orthorhombic MgScO(BO3) (space group Pmc2_1, No. 26) by r²SCAN with spin–orbit coupling -> valence-band spin splitting 2 meV, conduction-band spin splitting Δ_c 0.00 meV
monoclinic MnSbSe2 (space group P2_1/m, No. 11) by r²SCAN+rVV10 -> Mn 3d orbital occupancy per atom 5.3, band center ε_3d − E_F of occupied Mn states -3.51 eV, Sb 5s orbital occupancy per atom 1.8, band center ε_5s − E_F of occupied Sb states -8.90 eV, Sb 5p orbital occupancy per atom 2.9, band center ε_5p − E_F of occupied Sb states -3.20 eV
rhombohedral Ca2Ni9Zn8 (space group R-3m, No. 166) by r²SCAN -> total magnetic moment per atom 0.00 μB per atom
tetragonal ScFe2Al4 (space group I4/mmm, No. 139) by r²SCAN -> average Bader volume of Sc 11.7 Å³, average Bader volume of Fe 16.7 Å³, average Bader volume of Al 14.7 Å³
Mg7FeSi4O16 (space group P-1), at 600 K by r²SCAN+U -> grain-interior phonon thermal conductivity parallel to a at 100 nm grain size 4.5 W m-1 K-1, phonon thermal conductivity in the b direction inside one 100 nm grain 4.2 W m-1 K-1, intragranular κ_lat along the c axis (grain size 100 nm) 2.2 W m-1 K-1
WCoPt2 (space group I4/mmm) by r²SCAN -> d_NN(Pt–Pt) 2.69 Å, NN W–Co separation 2.69 Å
Na2GeO3 (space group Cmc21) by r²SCAN -> average second-order on-site IFC of Na atoms 63 N/m, average second-order on-site IFC of Ge atoms 590 N/m, average second-order on-site IFC of O atoms 240 N/m
orthorhombic Ag2CdGeTe2Se2 (space group Fmm2, No. 42) by r²SCAN+rVV10 -> real part ε_1 of the complex permittivity for 633 nm light 7.3, imaginary part of the dielectric function at 633 nm 5.1
Mg4S3Te (space group Cm) by vdW-DF-cx -> mean atomic volume 25.8 Å3/atom
monoclinic Mn2Au4Zn3 (space group C2/m, No. 12) by r²SCAN -> d_NN(Zn–Zn) 2.61 Å, NN Au–Zn separation 2.62 Å, NN Mn–Au separation 2.75 Å
SrLa4Te5 (space group I4/mmm), neutral Te vacancy (next to 5 La and 1 Sr), 30-atom cell by PBEsol -> D(E) averaged from about 0.4 eV below to about 0.4 eV above E_F 0.689 states/eV per atom
monoclinic Li3Cu2O4 (space group C2/m, No. 12) by r²SCAN -> ρ 4.04 g/cm³, energy relative to competing phases 8 meV/atom, cohesive energy 4.08 eV atom⁻¹, density of states at the Fermi level 0.26 per eV per atom